Calculated properties

compound, symmetry, system, functional, remark, result
In7GaO12, C2/c, "O vacancy, site 8f at 0.13 0.37 0.04", r²SCAN with HSE06 band edges, further charges may be stable, transition level above valence band (+2/+1) 2.56 eV; transition level below conduction band (+2/+1) 0.10 eV
Rb₂MnNp₂S₆, C2/m, -, r²SCAN+rVV10, -, quadrupole coupling size (Mn) 9.92 MHz; highest NQR line (Mn) 2.63 MHz
HgSi₂O₄, Imma, (112) surface plane, r²SCAN, -, surface energy 1.21 J/m2
scandium(III) telluride (Sc₂Te₃), P2₁/m, -, r²SCAN+rVV10, -, electron density of states mass 1.6 m_e; effective density of conduction states at 300 K 5.3e+19 per cm³; distance to the next conduction band 0.00 eV; hole mass 0.37 m_e; hole density of states mass 0.45 m_e; effective density of valence states at 300 K 7.7e+18 per cm³
Zn₂InGa₂, I4/mmm, -, r²SCAN, "metallic, and in good metals electrons carry most of the heat", bulk over shear modulus 2.34; longitudinal sound speed 3.70 km/s; transverse sound speed 1.93 km/s; mean sound speed 2.16 km/s; Debye temperature 242 K; minimum lattice thermal conductivity 0.60 W/(m K)
Na₄AgCl₅, Immm, -, r²SCAN, -, mean electron mass 0.48 m_e
rhombohedral holmium oxyfluoride, -, hole carriers, HSE06, -, highest power factor over relaxation time (300 K) 18 ×10¹⁰ W/(m K² s); highest power factor over relaxation time (600 K) 32 ×10¹⁰ W/(m K² s); highest power factor over relaxation time (900 K) 39 ×10¹⁰ W/(m K² s)
IrO₂F, Cc, -, r²SCAN, -, plasmonic quality −ε1/ε2 at 633 nm 1.1; sunlight absorbed by an opaque piece 53 %; width of hyperbolic range 0.58 eV; mean interband ε2 from 800 to 2500 nm 34
MgMn₂(PO₄)₂, P1̄, temperature: 300 K, r²SCAN+U, -, lattice thermal conductivity 4.4 W/(m K); isotopically pure lattice thermal conductivity 4.4 W/(m K); lattice thermal conductivity in 100 nm grains 3.2 W/(m K); lattice thermal diffusivity 1.9 mm²/s; isochoric heat capacity 2.31 MJ/(m³ K); heat capacity weighted anharmonic linewidth percent of frequency 2.7
ScTi2ZnN, P4/mmm, -, r²SCAN, -, mean spins with what they induce (Ti) 0.32 μB
C12H8F12I2N2, P-1, -, r²SCAN+rVV10, -, computed least direct gap 4.51 eV; computed band gap with spin-orbit coupling 4.22 eV
CoPd₃Zn₄, P4/mmm, -, r²SCAN, -, resistivity times mean free path along worst axis 27.0 ×10⁻¹⁶ Ω m²